* Mo4Se3Te5 (Pm): r²SCAN+rVV10 cell volume V (12 atoms) 288.2 Å³
* GeSe3Sn2 (P-3m1): PBE cell volume V (6 atoms) 156.5 Å³
* As2Bi3Ca3PSSe2 (P1): PBEsol cell volume V 306.7 Å³, number of formula units Z 1
* InN2Sc (Pmc2_1): r2SCAN cell volume V 119.4 Å³, number of formula units Z 2
* Co3Ru3TaTi (Pm): SevenNet-0 (machine-learned potential) cell volume V 106.3 Å³, number of formula units Z 1
* Au2Ge2Th (I4/mmm): PBE cell volume V 208.3 Å³, number of atoms in the cell 10, volume per atom 20.83 Å³
* Li19Na9O28Si7 (P1): r2SCAN cell volume V 651.4 Å³, number of formula units Z 1
* orthorhombic Ba2O4Si: r²SCANh cell volume V 445.2 Å³, number of atoms in the cell 28
* H8Li6Mg (Fm-3m): r2SCAN cell volume V (60 atoms) 541.2 Å³
* Ag2GdZn9 (P6_3/mmc): PBE+U cell volume V (24 atoms) 398.2 Å³, volume per atom 16.59 Å³
* antifluorite Li2Te: rev-vdW-DF2 cell volume V (Z = 4) 273.4 Å³, volume per atom 22.78 Å³
* wurtzite GaN (P63mc): r2SCAN cell volume V 45.74 Å³, number of formula units Z 2
* PtGeTe (Pca21): r²SCAN+rVV10 cell volume V (12 atoms) 247.4 Å³
* Cd3CsLiO4 (Cm): LDA cell volume V (18 atoms) 273.8 Å³
* LuSc2Pt4In (P4/mmm): r2SCAN cell volume V (Z = 1) 145.4 Å³
* CGeSiSn (P3m1): PBE cell volume V (Z = 3) 230.0 Å³, volume per atom 19.16 Å³